Calculated properties

Q: What does r2SCAN+rVV10 give for a-Ti21.5Nb10.1O68.4 (remark: a learned potential made the glass)?
A: The electronic dielectric constant is 5.27 and the static dielectric constant is 29.6.